Compound & Symmetry & System & Method & Remark & E$_f$ [eV] \\
\hline
intermetallic MgPt$_5$Ag$_2$ & C2/m, No. 12 & neutral oxygen at an interstitial site ($\mathrm{O_{i}}$), 32-atom cell, chemical potentials of the pure elements & HSE06 hybrid DFT & doubtful: it includes the strain energy of another functional's geometry & 1.46 \\
BaMg2Sb2 & P-3m1 & neutral Mg vacancy, Mg-rich & r²SCAN+rVV10 & - & 3.15 \\
intermetallic BaAuZn$_2$Ga & I4mm, No. 107 & neutral gallium interstitial ($\mathrm{Ga_{i}}$), 25-atom cell, chemical potentials of the pure elements & r²SCAN+D4 & - & 1.02 \\
calcium iridium oxide (Ca$_2$IrO$_4$) & Cmmm, No. 65 & neutral missing oxygen atom (VO) (5-fold site), 28-atom cell, chemical potentials of the pure elements & MS-B86bl & doubtful: it includes the strain energy of another functional's geometry & 4.33 \\
CuMn4GaSe8 & I-4m2 & neutral Se vacancy (next to 1 Ga and 3 Mn), 28-atom cell, from the pure elements & DFT (PBEsol) & - & 1.98 \\
iridium mercury oxide (Ir$_2$HgO$_6$) & P$\bar{3}$1m, No. 162 & neutral missing iridium atom (VIr), 27-atom cell, chemical potentials of the pure elements & r2SCAN meta-GGA & - & 4.53 \\
intermetallic YPdAuAg & I$\bar{4}$m2, No. 119 & neutral yttrium antisite on the silver site (YAg), 32-atom cell, chemical potentials of the pure elements & r2SCAN meta-GGA & - & 0.48 \\
intermetallic FeCo$_7$ & Fm$\bar{3}$m, No. 225 & neutral missing cobalt atom (VCo), 24d site (0, 0.25, 0.25), Co-rich conditions & r2SCAN meta-GGA & - & 1.83 \\
Hf5GaSb3 & P63/mcm & neutral Hf vacancy, site 4d at 1/3 2/3 0, Hf-rich & r2SCAN meta-GGA & - & 1.27 \\
La6 Pt1 S2 Se3 & P$\bar{1}$, No. 2 & neutral carbon at an interstitial site ($\mathrm{C_{i}}$), 36-atom cell, chemical potentials of the pure elements & vdW-DF-cx & doubtful: it includes the strain energy of another functional's geometry & 1.98 \\
scandium gallium antimonide (Sc$_{10}$Ga$_3$Sb$_3$) & P$\bar{6}$2m, No. 189 & neutral scandium antisite on the antimony site (ScSb), 32-atom cell, chemical potentials of the pure elements & PET-OMat-S (machine-learned potential) & - & 3.51 \\
calcium iridium copper nitride (Ca$_2$IrCuN) & P4/mmm, No. 123 & neutral copper interstitial ($\mathrm{Cu_{i}}$), 30-atom cell, chemical potentials of the pure elements & DFT (PBEsol) & - & 0.79 \\